{"formula": "Ag3ZrF7", "sg": "Cm", "xc": "DFT (PBEsol)", "calculated band-gap energy [eV]": 1.5}
{"formula": "C₁₁H₁₃N₅O₅", "sg": "P1, triclinic", "xc": "r2SCAN+rVV10", "calculated band-gap energy [eV]": 3.2}
{"formula": "Rb₃B₁₂H₁₂At", "sg": "R3̄m, rhombohedral", "xc": "HSE06 hybrid DFT", "calculated band-gap energy [eV]": 5.2}
{"formula": "CoTlKCl₄", "sg": "P2₁/m, monoclinic", "xc": "HSE06 hybrid DFT", "calculated band-gap energy [eV]": 4.3}
{"formula": "olivine MnPO₄", "xc": "GW (G0W0@r2SCAN)", "calculated band-gap energy [eV]": 3.0}
{"formula": "Tc₂CdBa₃O₉", "sg": "P3̄m1, trigonal", "xc": "HSE06 hybrid DFT", "calculated band-gap energy [eV]": 1.5}
{"formula": "MnCo5", "sg": "P4/mmm", "xc": "r2SCAN meta-GGA", "calculated band-gap energy [eV]": 0.0}
{"formula": "Mn₃Ag₄Te₈", "sg": "R3̄m, rhombohedral", "xc": "HSE06 hybrid DFT", "calculated band-gap energy [eV]": 0.0}
{"formula": "AlAu₅Li", "sg": "P4/mmm, tetragonal", "xc": "HSE06 hybrid DFT", "calculated band-gap energy [eV]": 0.0}
{"formula": "ordered SbSe₁.₅S₀.₅", "sg": "Cm, monoclinic", "xc": "r2SCAN+rVV10", "calculated band-gap energy [eV]": 1.1}
{"formula": "PtV", "sg": "P4/mmm, tetragonal", "xc": "vdW-DF3-opt1", "calculated band-gap energy [eV]": 0.0}
{"formula": "Re", "sg": "Pm3̄n, cubic", "xc": "HSE06 hybrid DFT", "calculated band-gap energy [eV]": 0.0, "experiment": "Re (P63/mmc): band gap = 0 eV (a metal, no gap)"}
{"formula": "Ir₃Mn", "sg": "P6₃/mmc, hexagonal", "xc": "HSEsol", "remark": "not the ground state", "calculated band-gap energy [eV]": 0.0}
{"formula": "MoV₂S₂Se₄", "sg": "P3m1, trigonal", "xc": "rVV10", "calculated band-gap energy [eV]": 0.0}
{"formula": "Sn₄NiPd", "sg": "P4/mmm, tetragonal", "xc": "TM", "calculated band-gap energy [eV]": 0.0}
{"formula": "Ga₃In₂AsSb₄", "sg": "Imm2, orthorhombic", "xc": "HSE06 hybrid DFT", "calculated band-gap energy [eV]": 0.3}